Pd₂CuAg₃ (P1̄) | r²SCAN | energy above the ground-state hull 56 meV/atom | atomisation energy per atom 3.49 eV atom⁻¹ | DOS at the Fermi level 0.30 per eV per atom | Sommerfeld constant without mass enhancement 4.32 mJ/(mol K²) | density 10.7 g/cc
NaCu(SO4)F (C2/c), element: Na | harmonic phonons (r²SCAN+U, with PBEsol+U's Born charges) | ratio of upper to lower edge of the lowest phonon band gap (r2SCAN+U, 1 if no gap) 1.09 | zero-point energy (r2SCAN+U) 78.8 meV/atom | vibrational entropy at 298 K (r2SCAN+U) 168.8 J/(mol K) | vibrational heat capacity Cv at 298 K from r2SCAN+U harmonic phonons 141.6 J/(mol K) | centroid of the Na partial vibrational DOS (r2SCAN+U) 152 cm-1 | ⟨F⟩_Na (r2SCAN+U) 44 N/m
CoPd₂ (Immm) | r²SCAN | energy above the ground-state hull 32 meV/atom | atomisation energy per atom 4.30 eV atom⁻¹ | DOS at the Fermi level 0.61 per eV per atom | Sommerfeld constant without mass enhancement 4.29 mJ/(mol K²) | density 10.85 g/cc
Fe₃Ni₈ (C2/m) | r²SCAN | energy above the ground-state hull 33 meV/atom | atomisation energy per atom 4.75 eV atom⁻¹ | DOS at the Fermi level 0.81 per eV per atom | Sommerfeld constant without mass enhancement 21.1 mJ/(mol K²) | density 8.85 g/cc
Ta₆FeP₂ (P6̄2m), +2.25% shear deformation between [11̄00] and [112̄0] | PBEsol+DMFT | electronic specific heat coefficient 17.820 mJ/(mol K²)
Yb₃Ga₈ (Immm) | r²SCAN | energy above the ground-state hull 12 meV/atom | atomisation energy per atom 3.16 eV atom⁻¹ | DOS at the Fermi level 0.58 per eV per atom | Sommerfeld constant without mass enhancement 15.1 mJ/(mol K²) | density 8.05 g/cc | DFT+SOC formation energy -0.547 eV atom⁻¹
1T-vanadium diselenide (VSe2) (P3̄m1) | r²SCAN+rVV10 | energy above the ground-state hull 11 meV/atom | atomisation energy per atom 4.29 eV atom⁻¹ | DOS at the Fermi level 0.45 per eV per atom | Sommerfeld constant without mass enhancement 3.21 mJ/(mol K²) | density 5.63 g/cc
6R-PbI2 (R-3m) | r²SCAN+rVV10 | CV at 50 K 55.5 J/(mol K) | CV at 100 K 69.0 J/(mol K) | CV at 200 K 73.2 J/(mol K) | CV at 298 K 74.1 J/(mol K) | CV at 600 K 74.7 J/(mol K) | CV at 1000 K 74.7 J/(mol K) [expt.: PbI2 (P-3m1): heat capacity 77.36 J/(mol K) (298 K)]
cubic titanium trialuminide (TiAl3) | PBEsol+DMFT | electronic specific heat coefficient 5.832 mJ/(mol K²)
Y₂CuZn₁₆ (R3m) | r²SCAN | energy above the ground-state hull 13 meV/atom | atomisation energy per atom 2.15 eV atom⁻¹ | DOS at the Fermi level 0.26 per eV per atom | Sommerfeld constant without mass enhancement 11.8 mJ/(mol K²) | density 7.35 g/cc
NaNbSe₂ (P6₃/mmc) | r²SCAN | S_vib at 50 K 8.8 J/(mol K) | S_vib at 100 K 36.4 J/(mol K) | S_vib at 200 K 88.0 J/(mol K) | S_vib at 298 K 123.6 J/(mol K) | S_vib at 600 K 191.2 J/(mol K) | S_vib at 1000 K 241.6 J/(mol K)
AgV₆O₁₅ (Cm) | r²SCAN+U | energy above the ground-state hull 7 meV/atom | DOS at the Fermi level 0.11 per eV per atom | Sommerfeld constant without mass enhancement 5.5 mJ/(mol K²) | density 4.17 g/cc
melt-quenched amorphous titanium bismuth tellurium oxide (Te/(Ti+Bi+Te) = 0.21, Bi/(Ti+Bi+Te) = 0.17) | r²SCAN+rVV10 (remark: a learned potential made the glass) | lattice vibrational entropy at 300 K 2.48 k_B per atom | zero-point vibrational energy (ZPVE) 68.0 meV/atom
MgScHfFe (P4mm), (110) face, 4.3 Å thick film | PBEsol+DMFT | electronic specific heat coefficient 11.572 mJ/(mol K²)
ordered CdS₀.₂₅Se₀.₅Te₀.₂₅ (P4̄m2) | r²SCAN | lowest optical phonon frequency at Γ (imaginary shown as negative) 32.65 cm-1 | mean coefficient of linear thermal expansion at T = 300 K 5.072 ×10⁻⁶ K⁻¹ | Grüneisen parameter at 300 K 0.572 | Cp at 300 K 48.04 J/(mol K) | S(298.15 K) 85.12 J/(mol K)
ordered LaGa₀.₅Al₀.₅ (P2₁/m) | r²SCAN | energy above the ground-state hull 22 meV/atom | atomisation energy per atom 4.13 eV atom⁻¹ | DOS at the Fermi level 0.68 per eV per atom | Sommerfeld constant without mass enhancement 3.18 mJ/(mol K²) | density 5.39 g/cc
SnMoS₃Te (P3m1), P = 4 GPa | PBEsol+DMFT | electronic specific heat coefficient 6.318 mJ/(mol K²)
Zr₄Fe₂N (Fd3̄m) | r²SCAN | CV at 50 K 37.1 J/(mol K) | CV at 100 K 95.2 J/(mol K) | CV at 200 K 142.1 J/(mol K) | CV at 298 K 157.5 J/(mol K) | CV at 600 K 170.1 J/(mol K) | CV at 1000 K 172.9 J/(mol K)
ZrCoRuSi₂ (I4̄m2) | r²SCAN | energy above the ground-state hull 32 meV/atom | atomisation energy per atom 5.98 eV atom⁻¹ | DOS at the Fermi level 0.41 per eV per atom | Sommerfeld constant without mass enhancement 4.85 mJ/(mol K²) | density 7.07 g/cc
Ag3ZrTe4 (P-43m) | r²SCAN, harmonic, at constant volume | lattice specific heat at 298 K in the harmonic approximation (r2SCAN) 194.4 J/(mol K)
Sr2In2Sn3 (C2/m) | r²SCAN | energy above the ground-state hull 60 meV/atom | atomisation energy per atom 3.08 eV atom⁻¹ | DOS at the Fermi level 0.38 per eV per atom | Sommerfeld constant without mass enhancement 6.30 mJ/(mol K²) | density 5.95 g/cc | DFT+SOC formation energy -0.485 eV atom⁻¹
Sc5Co4Cu (P4/mmm) | r²SCAN | energy above the ground-state hull 2 meV/atom | atomisation energy per atom 4.59 eV atom⁻¹ | DOS at the Fermi level 0.43 per eV per atom | Sommerfeld constant without mass enhancement 10.2 mJ/(mol K²) | density 5.50 g/cc
MgZrTi₂ (P4mm) | r²SCAN | energy above the ground-state hull 57 meV/atom | atomisation energy per atom 4.15 eV atom⁻¹ | DOS at the Fermi level 0.74 per eV per atom | Sommerfeld constant without mass enhancement 7.00 mJ/(mol K²) | density 4.39 g/cc
Ca₃MgSn₁₂ (P4/mmm) | r²SCAN | energy above the ground-state hull 92 meV/atom | atomisation energy per atom 3.18 eV atom⁻¹ | DOS at the Fermi level 0.33 per eV per atom | Sommerfeld constant without mass enhancement 12.5 mJ/(mol K²) | density 6.18 g/cc | DFT+SOC formation energy -0.238 eV atom⁻¹